With r2SCAN+U+rVV10, we obtain for CsBiMn2I8 (space group R-3) a field gradient Vzz (Cs) of 3.00 ×10²¹ V/m², a field gradient's asymmetry (Cs) of 0.00, a quadrupole coupling size (Cs) of 0.249 MHz, a highest NQR line (Cs) of 0.053 MHz, a field gradient Vzz (Bi) of 0.055 ×10²¹ V/m² and a field gradient's asymmetry (Bi) of 0.00.

Calculations on K5ReO6 (space group C2/m) with DFT (r2SCAN) yield a field gradient Vzz (Re) of -3.43 ×10²¹ V/m², a field gradient's asymmetry (Re) of 0.32, a quadrupole coupling size (Re) of 161 MHz and a highest NQR line (Re) of 47.4 MHz.

With DFT (r2SCAN), we obtain for KNa4Cu3Cl12 (space group Im-3) a field gradient Vzz (K) of 0.00 ×10²¹ V/m², a field gradient Vzz (Na) of 0.37 ×10²¹ V/m², a field gradient's asymmetry (Na) of 0.00, a quadrupole coupling size (Na) of 0.933 MHz, a highest NQR line (Na) of 0.466 MHz and a field gradient Vzz (Cu) of -10.3 ×10²¹ V/m².

Calculations on CsAsSe3 (space group P2_1) with r2SCAN+rVV10 yield a field gradient Vzz (Cs) of -1.91 ×10²¹ V/m², a field gradient's asymmetry (Cs) of 0.30, a quadrupole coupling size (Cs) of 0.158 MHz, a highest NQR line (Cs) of 0.034 MHz, a field gradient Vzz (As) of -20.4 ×10²¹ V/m² and a field gradient's asymmetry (As) of 0.30.

With DFT (r2SCAN), we obtain for PdAgZn5 (space group Imma) a field gradient Vzz (Pd) of 2.55 ×10²¹ V/m², a field gradient's asymmetry (Pd) of 0.15, a quadrupole coupling size (Pd) of 40.6 MHz, a highest NQR line (Pd) of 12.1 MHz, a field gradient Vzz (Ag) of -4.32 ×10²¹ V/m² and a field gradient's asymmetry (Ag) of 0.04.

Calculations on Ba4Ag2Ga (space group R-3m) with DFT (r2SCAN) yield a field gradient Vzz (Ag) of -0.51 ×10²¹ V/m², a field gradient's asymmetry (Ag) of 0.00, a field gradient Vzz (Ga) of 1.57 ×10²¹ V/m², a field gradient's asymmetry (Ga) of 0.00, a quadrupole coupling size (Ga) of 6.50 MHz and a highest NQR line (Ga) of 3.25 MHz.

Calculations on Sr2HfMoO6 (space group P21/c) with r2SCAN+U yield a field gradient Vzz (Sr) of -3.67 ×10²¹ V/m², a field gradient's asymmetry (Sr) of 0.70, a quadrupole coupling size (Sr) of 27.1 MHz, a highest NQR line (Sr) of 4.33 MHz, a field gradient Vzz (Hf) of -12.4 ×10²¹ V/m² and a field gradient's asymmetry (Hf) of 0.47.

Calculations on Cr6AlSn (space group R-3) with DFT (r2SCAN) yield a field gradient Vzz (Cr) of 1.45 ×10²¹ V/m², a field gradient's asymmetry (Cr) of 0.91, a quadrupole coupling size (Cr) of 5.26 MHz, a highest NQR line (Cr) of 2.97 MHz, a field gradient Vzz (Al) of 1.57 ×10²¹ V/m² and a field gradient's asymmetry (Al) of 0.00.

Calculations on Sm3GaO6 (space group Cmc21) with DFT (r2SCAN) yield a field gradient Vzz (Ga) of -4.22 ×10²¹ V/m², a field gradient's asymmetry (Ga) of 0.32, a quadrupole coupling size (Ga) of 17.5 MHz and a highest NQR line (Ga) of 8.88 MHz.

With DFT (r2SCAN), we obtain for MnPd9Bi2 (space group P4/mmm) a field gradient Vzz (Mn) of 0.63 ×10²¹ V/m², a field gradient's asymmetry (Mn) of 0.00, a quadrupole coupling size (Mn) of 5.01 MHz, a highest NQR line (Mn) of 1.50 MHz, a field gradient Vzz (Bi) of 3.34 ×10²¹ V/m² and a field gradient's asymmetry (Bi) of 0.00.

Calculations on AgInTe2 (space group P-4m2) with r2SCAN+rVV10 yield a field gradient Vzz (Ag) of -2.04 ×10²¹ V/m², a field gradient's asymmetry (Ag) of 0.00, a field gradient Vzz (In) of 0.70 ×10²¹ V/m², a field gradient's asymmetry (In) of 0.00, a quadrupole coupling size (In) of 13.1 MHz and a highest NQR line (In) of 2.18 MHz.

Calculations on La4InSbN (space group Cmcm) with r2SCAN+rVV10 yield a field gradient Vzz (Sb) of -7.31 ×10²¹ V/m², a field gradient's asymmetry (Sb) of 0.46, a quadrupole coupling size (Sb) of 96.0 MHz, a highest NQR line (Sb) of 27.8 MHz, a field gradient Vzz (N) of 3.78 ×10²¹ V/m² and a field gradient's asymmetry (N) of 0.03.

Calculations on ScHf2P3 (space group Pnma) with DFT (r2SCAN) yield a field gradient Vzz (Sc) of -0.44 ×10²¹ V/m², a field gradient's asymmetry (Sc) of 0.07, a quadrupole coupling size (Sc) of 2.32 MHz and a highest NQR line (Sc) of 0.498 MHz.

Calculations on Ca2Mo2Si2C (space group C2/m) with DFT (r2SCAN) yield a field gradient Vzz (Ca) of -0.25 ×10²¹ V/m², a field gradient's asymmetry (Ca) of 0.45, a quadrupole coupling size (Ca) of 0.249 MHz, a highest NQR line (Ca) of 0.052 MHz, a field gradient Vzz (Mo) of -6.89 ×10²¹ V/m² and a field gradient's asymmetry (Mo) of 0.28.

With DFT (r2SCAN), we obtain for Sr2NiPd4Ge3 (space group P-4m2) a field gradient Vzz (Sr) of -0.41 ×10²¹ V/m², a field gradient's asymmetry (Sr) of 0.67, a quadrupole coupling size (Sr) of 3.02 MHz, a highest NQR line (Sr) of 0.484 MHz, a field gradient Vzz (Ni) of 1.46 ×10²¹ V/m² and a field gradient's asymmetry (Ni) of 0.75.

With r2SCAN+rVV10, we obtain for BaTe2 (space group C2/c) a field gradient Vzz (Ba) of -2.13 ×10²¹ V/m², a field gradient's asymmetry (Ba) of 0.09, a quadrupole coupling size (Ba) of 12.1 MHz, a highest NQR line (Ba) of 6.07 MHz, a field gradient Vzz (Te) of 77.2 ×10²¹ V/m² and a field gradient's asymmetry (Te) of 0.13.